Simulation summary

Formula	Space group	Case	measured	Theory	Result
c-indium oxide	-	-	linear thermal expansion coefficient 7.2 10⁻⁶/K (300 to 1273 K)	r2SCAN meta-GGA	mean linear expansion coefficient α at 100 K 2.1 10⁻⁶/K; mean linear expansion coefficient α at 200 K 5.0 10⁻⁶/K; mean linear expansion coefficient α at room temperature 6.6 10⁻⁶/K; mean linear expansion coefficient α at 400 K 7.3 10⁻⁶/K; mean linear expansion coefficient α at 500 K 7.7 10⁻⁶/K; mean linear expansion coefficient α at 700 K 8.1 10⁻⁶/K
YRh2Ge2	P4/nmm	-	-	r2SCAN meta-GGA	G 45.7 GPa; modulus of elasticity in tension 125 GPa; Poisson coefficient 0.36; density 8.34 g cm⁻³; bulk modulus B 153 GPa; universal anisotropy 0.06
monoclinic YRuGa2	P21/m	-	-	r2SCAN meta-GGA	average Bader volume of Y 15.2 Å3; average Bader volume of Ru 21.4 Å3; average Bader volume of Ga 17.7 Å3
hexagonal RaAl(BO3)F2	P-62c	-	-	r2SCAN meta-GGA	bulk modulus 74 GPa
rhombohedral Sr2ScBiO6	R-3	-	-	DFT (PBEsol)	mean clamped-ion dielectric constant 4.932; directionally averaged long-wavelength refractive index 2.221; extraordinary minus ordinary refractive index -0.022
monoclinic lithium triniobate	Cm	at 4 GPa	-	r2SCAN meta-GGA	unit-cell edge length a 12.83 Å; b lattice parameter 3.813 Å; length of lattice vector c 6.657 Å; density 4.434 g cm⁻³; nearest-neighbor distance averaged over all atoms 1.866 Å; smallest first-neighbour distance of lithium 1.839 Å
orthorhombic Mg2AgF5	Cmcm	O substituting for F (site 3 of 3), 1 in 30	-	SevenNet-0 (machine-learned potential)	substitution energy 2.7 eV
rhombohedral CrSnSe3	R-3	-	-	r2SCAN meta-GGA	ΔHf -0.5 eV per atom
tetragonal Sr4Al6CrO16	I-4m2	-	-	r2SCAN meta-GGA	nearest-neighbour bond length d(Cr–O) 1.65 Å; nearest-neighbour bond length d(Al–O) 1.73 Å; nearest-neighbour bond length d(Sr–O) 2.60 Å
LaBN2	P-1	electrons	-	r2SCAN + spin-orbit coupling	thermoelectric power (TEP) at 600 K with doping of 1e+18 per cubic centimetre -679 μV/K; thermoelectric power (TEP) at 600 K with doping of 1e+19 per cubic centimetre -480 μV/K; thermoelectric power (TEP) at 600 K with doping of 1e+20 per cubic centimetre -285 μV/K; thermoelectric power (TEP) at 600 K with doping of 1e+21 per cubic centimetre -103 μV/K
cubic Ca3Ir4Ga4	I-43m	-	-	r2SCAN meta-GGA	G 43.6 GPa; modulus of elasticity in tension 117 GPa; Poisson coefficient 0.34; density 8.77 g cm⁻³; bulk modulus B 118 GPa; universal anisotropy 0.00
Cu7Ga	Fm-3m	-	-	DFT (PBEsol)	cell volume per atom 12 A^3/atom